Computed values

r2SCAN meta-GGA gives Be9Nb2Hf (R-3m) an energy above hull of 0.0 meV/atom, a cohesive energy of 4.71 eV/atom, a states at Fermi level of 0.32 per eV per atom, an unenhanced Sommerfeld coefficient of 9.1 mJ/(mol K²), a density of 5.68 g/cm³ and a formation energy with spin-orbit coupling of -0.258 eV/atom.

r2SCAN meta-GGA gives In7Co2La3 (Cmmm) an energy above hull of 124 meV/atom, a cohesive energy of 3.58 eV/atom, a states at Fermi level of 0.44 per eV per atom, an unenhanced Sommerfeld coefficient of 12.6 mJ/(mol K²) and a density of 7.34 g/cm³.

r2SCAN meta-GGA predicts that BiInMg6 (P4/mmm) has an energy above hull of 39 meV/atom, a cohesive energy of 1.99 eV/atom, a states at Fermi level of 0.38 per eV per atom, an unenhanced Sommerfeld coefficient of 7.20 mJ/(mol K²), a density of 4.24 g/cm³ and a formation energy with spin-orbit coupling of -0.107 eV/atom.

r2SCAN, harmonic predicts that AuNb (Pmmn) has a ratio of the lowest phonon gap's upper edge to its lower (1 if there is no gap) by r2SCAN of 1, a zero-point energy by r2SCAN of 24.4 meV per atom and a vibrational entropy at 298 K by r2SCAN of 77.4 J/(mol K).